Simulation summary

Q: What does RPBE+D3 give for LuGaO3 [P3m1]?
A: The unit cell volume (5 atoms) is 65.19 Å³ and the volume per atom is 13.04 Å³.

Task: estimate the r2SCAN meta-GGA result for Co3 Ge4 Ir1 Ni4 [P3m1].
Answer: unit cell volume (Z = 1) 144.6 Å³ and volume per atom 12.05 Å³

Task: estimate the BEEF-vdW result for Ga1 I1 S1 [Pmn21].
Answer: unit cell volume 197.6 Å³, number of atoms in the cell 6 and volume per atom 32.93 Å³

Task: estimate the r2SCAN+rVV10 result for C12H32O22Yb2 [P-1].
Answer: unit cell volume 573.9 Å³ and number of atoms in the cell 68

Q: What does GGA-PBEsol give for Cd2 Hg1 Mg2 Te5 [R3m]?
A: The unit cell volume (hexagonal axes) is 1017 Å³ and the number of formula units Z is 3.

Task: estimate the r2SCAN meta-GGA result for Ga2 Na2 Se3 [C2/m].
Answer: unit cell volume (28 atoms) 677.6 Å³ and volume per atom 24.20 Å³

Q: What does GGA-PBE give for B1 CrC?
A: The unit cell volume (8 atoms) is 67.47 Å³.

Task: estimate the r2SCAN+U+rVV10 result for Pb2TiO3 [P4mm].
Answer: unit cell volume (12 atoms) 201.5 Å³